According to r²SCAN+rVV10, copper tantalum telluride (P-43m, no. 215) has a ρ of 7.12 g cm⁻³, a signed distance to the hull of all other phases (positive above) of -70 meV atom⁻¹ and an E_coh of 4.14 eV per atom. At the OFR2 level, Na2AlI3 (Immm, no. 71) shows a cell volume per atom of 33.3 Å3/atom. According to r2SCAN, Ti6AlGe (P-6m2, no. 187) has an Al-site Vzz of -0.54 ×10²¹ V/m², an asymmetry parameter η of the Al EFG tensor of 0.00, a size of the Al NMR quadrupolar coupling CQ of 1.90 MHz, a highest ν_NQR(Al) of 0.570 MHz, a Ge-site Vzz of -2.02 ×10²¹ V/m² and an asymmetry parameter η of the Ge EFG tensor of 0.00. At the HSE06 level, Zn5Se4Te (I-4m2, no. 119) ((100) biaxial strain, ε = -2%) shows a calculated direct band gap of 1.977 eV, an E_strained − E_unstrained of 6.919 meV atom⁻¹ and an avg. in-plane stress (+ = tension) of -2.307 GPa. At the r²SCAN+rVV10 level, a (001)-oriented surface of C14H14CoN2O8 (P-1, no. 2) (outermost layer half a layer of O, subsurface H and Co, from the bulk band edges) shows a surface IP of 4.56 eV. According to r²SCAN + SOC, Ba3Zn2As4 (C2/m, no. 12) (remark: The undoped crystal's own electrons and holes change the coefficient by 10 μV/K or more up to 10²⁰ per cm³ at 300 K, up to 10²⁰ at 600 K and up to 10²⁰ at 900 K, and the second set's often at heavier doping and lower temperature too. Those values, of which some even have their sign reversed, hang on the overlap, and on giving electrons and holes the same relaxation time. r2SCAN can close a real gap. HSE06 gives these bands no gap) has a conductivity-to-relaxation-time ratio (undoped, most conductive direction, 300 K) of 20 ×10¹⁸ per Ω m s, a conductivity-to-relaxation-time ratio (undoped, most conductive direction, 600 K) of 26 ×10¹⁸ per Ω m s, a conductivity-to-relaxation-time ratio (undoped, most conductive direction, 900 K) of 32 ×10¹⁸ per Ω m s, a second-largest principal value of intrinsic σ/τ at 300 K of 17 ×10¹⁸ per Ω m s, a second-largest principal value of intrinsic σ/τ at 600 K of 23 ×10¹⁸ per Ω m s and a second-largest principal value of intrinsic σ/τ at 900 K of 27 ×10¹⁸ per Ω m s. At the r2SCAN level, La2Ni2Ge3 (Cmcm) shows a formation energy from the elements of -0.68 eV per atom. At the r²SCAN shifted to the HSE06 gap level, Gd(CN2)Cl (P21/m, no. 11) shows a n∞ of 2.05, an electronic dielectric constant of 4.21, a refractive index at a wavelength of 589 nm of 2.09, a birefringence in the long-wavelength limit of 0.409, a birefringence at 589 nm of 0.443 and an Abbe coefficient of 35. According to HSE06, Na2In2TeSe3 (C2, no. 5) (at the lattice parameters of Ag2In2TeSe3) has a frequency of the lowest Γ-point optical mode (negative values denote imaginary frequencies) of 26.06 cm⁻¹. At the r²SCAN+rVV10 with HSE06 band edges level, a film of Cu(111) on ZnF2(100) (rutile structure) shows an n-type Schottky barrier of 1.58 eV. According to r2SCAN, the (0001) surface of AlP3 (R-3m) (9.1 Å film) has a surface IP of 5.82 eV. According to r2SCAN, Sr2ZrO4 (Pbca, no. 61) has a shear modulus μ of 55 GPa and a Young's modulus of 144 GPa.